DFT results

DFT (r2SCAN) predicts that the (1 0 1) face of Cd2Zn2Te3Se (space group C2, #5) has a surface ionization energy of 5.60 eV.
DFT (r2SCAN) gives CaMg6ZnO8 (space group P4/mmm, #123) (calculated at 300 K) a lattice thermal conductivity (a) of 12 W/(m K), a lattice thermal conductivity (b) of 12 W/(m K) and a lattice thermal conductivity (c) of 12 W/(m K).
r2SCAN+rVV10 predicts that KAgTe (space group P63/mmc, #194) has a mean phonon frequency (K) of 111 cm-1, a mean phonon frequency (Ag) of 82 cm-1 and a mean phonon frequency (Te) of 94 cm-1.
DFT (r2SCAN) predicts that MnTa4C2S4 (space group P2/m, #10) has a plasma frequency of 3.61 eV, a rms Fermi velocity of 5.55 ×10⁵ m/s, a resistivity times mean free path of 22.3 ×10⁻¹⁶ Ω m², a lowest plasma frequency of 1.40 eV, a highest plasma frequency of 4.43 eV and a resistivity times mean free path along best axis of 15.5 ×10⁻¹⁶ Ω m².
DFT (r2SCAN) gives Heusler Co2MnSb (space group Fm-3m) a magnetic moment of 1.50 μB/atom.
DFT (r2SCAN) predicts that TiVIn2 (space group P4/mmm, #123) has a field gradient Vzz (Ti) of 2.60 ×10²¹ V/m², a field gradient's asymmetry (Ti) of 0.00, a quadrupole coupling size (Ti) of 15.5 MHz, a highest NQR line (Ti) of 3.32 MHz, a field gradient Vzz (V) of -0.91 ×10²¹ V/m² and a field gradient's asymmetry (V) of 0.00.
DFT (r2SCAN) predicts that VCo3 (space group Pm-3m) (at 600 K) has a median free path (heat carriers) of 14 nm, a median speed (heat carriers) of 2.7 km/s and a median lifetime (heat carriers) of 5.4 ps.
r2SCAN+rVV10 shifted to the HSE06 gap gives RbK2CaI5 (space group Immm) a refractive index at 589 nm (along a) of 1.81, a refractive index at 589 nm (along b) of 1.80 and a refractive index at 589 nm (along c) of 1.80.